{"formula": "tetragonal Au2AlGaS4", "sg": "No. 82", "xc": "r²SCAN+D4", "mean electron effective mass [electron masses]": 0.14}
{"formula": "LiGaS2", "sg": "I-42d", "xc": "HSE06 hybrid DFT", "onset of strong absorption (10 per μm) [eV]": 4.889, "reflectance at 589 nm [%]": 13.87, "refractive index at 589 nm": 2.187, "extinction coefficient at 589 nm": 0.000, "refractive index at 193 nm": 2.832, "extinction coefficient at 193 nm": 1.057}
{"formula": "tetragonal InSn2Se4", "sg": "No. 122", "xc": "r²SCAN+rVV10", "colour CIELAB (L*)": 68, "colour CIELAB (a*)": 0.00, "colour CIELAB (b*)": 7, "colour CIELAB (C*)": 7}
{"formula": "Hf4NiGe", "sg": "I422", "xc": "r2SCAN meta-GGA", "colour CIELAB (L*)": 76, "colour CIELAB (a*)": 7, "colour CIELAB (b*)": 4, "colour CIELAB (C*)": 8}
{"formula": "PrRh2Sn4", "sg": "Pnma", "xc": "r2SCAN meta-GGA", "remark": "4f levels left out", "calculated band gap [eV]": 0.0}
{"formula": "amorphous 66.3ZrO2–14.3La2O3–19.4HfO2 (mol%)", "xc": "r²SCAN with HSE06's shift", "remark": "a learned potential made the glass", "calculated Tauc gap [eV]": 5.176, "refractive index at 633 nm": 2.127}
{"formula": "cubic Na3BiO3", "sg": "No. 217", "xc": "r2SCAN meta-GGA", "calculated least direct gap [eV]": 3.48, "calculated band gap with spin-orbit coupling [eV]": 3.25}
{"formula": "cubic PuP2O7", "sg": "No. 205", "xc": "r2SCAN meta-GGA", "site moments (Pu) [μB]": 3.54}